First-principles data

Within DFT (PBEsol), GdPd2Al3 (P6/mmm, No. 191) (remark: other calculations of this phase find no net moment) is found to have a total spin moment of 7.05 μB per formula unit.
Within DFT (r2SCAN), YOBr (Pmmn, No. 59) is found to have a net moment per formula unit of 0.00 μB.
Ti2Ta2O9 (Pmmn) was studied in DFT (r2SCAN), where its magnetic moment equals 0.00 μB per formula unit.
Within DFT (r2SCAN), Cu2HgS2 (C2/m) is found to have a magnetic moment of 0.00 μB/formula unit.
Within DFT (PBEsol), Pb2CoHgO4 (P4/mmm, No. 123) (remark: another spin order may be lower) is found to have a magnetic moment per formula unit of 1.85 μB.
CsCuZrSe3 (Cmcm) was studied in DFT (PBE), where its magnetic moment equals 0.00 μB per formula unit.
Within r²SCANh, PbMgGa2N4 (I-42m, No. 121) is found to have a magnetic moment of 0.00 μB/formula unit.
KSeO3 (P321) was studied in DFT (r2SCAN), where its net moment per formula unit equals 0.00 μB.
Ni6SiGa (P4/mmm, No. 123) was studied in TM, where its net moment per formula unit equals 1.15 μB.
MnIr3 (P63/mmc) was studied in DFT (r2SCAN) (remark: not the ground state), where its total spin moment equals 2.10 μB per formula unit.
Sm2MgGe2 (P4/mbm, No. 127) was studied in DFT (r2SCAN) (remark: 4f moments left out), where its magnetic moment equals 0.00 μB/formula unit.
CaGeTe2 (R-3m, No. 166) was studied in DFT (r2SCAN), where its M_tot equals 0.00 μB per formula unit.
Within DFT (PBE), IrRh2Co9 (P-62m, No. 189) (remark: another spin order may be lower) is found to have a total spin moment per formula unit of 16.9 μB.
NbNiCo2 (P4/mmm) was studied in DFT (r2SCAN), where its total spin moment equals 0.87 μB/formula unit.
Within HSEsol, Li3AuO3 (P42/mnm) is found to have a total spin moment of 0.00 μB/formula unit.
Zn5I2O12 (R-3, No. 148) was studied in DFT (r2SCAN), where its total spin moment equals 0.00 μB/formula unit.
Within DFT (PBEsol), NaLi2Fe3O6 (C2/m, No. 12) (remark: other calculations of this phase find no net moment) is found to have a magnetic moment of 7.06 μB/formula unit.
Li5Ni2O2F5 (I4/mmm, No. 139) was studied in PBE+U, where its M_tot equals 0.00 μB per formula unit.
Within DFT (r2SCAN), La4MgCo (C2/c) is found to have a total spin moment per formula unit of 0.56 μB.
Within DFT (PBE), PrLu3O6 (P21/m, No. 11) (remark: 4f moments left out) is found to have a magnetic moment per formula unit of 0.00 μB.
Si2B2O7 (C2/m) was studied in DFT (r2SCAN), where its total magnetic moment equals 0.00 μB/formula unit.
Cs2BaBr4 (Pbam, No. 55) was studied in r²SCAN+rVV10, where its magnetic moment equals 0.00 μB per formula unit.
sphalerite-type CuF was studied in vdW-DF2, where its magnetic moment equals 0.00 μB per formula unit.
Zr2NiCu (Pm, No. 6) was studied in DFT (r2SCAN), where its net magnetic moment equals 0.29 μB/formula unit.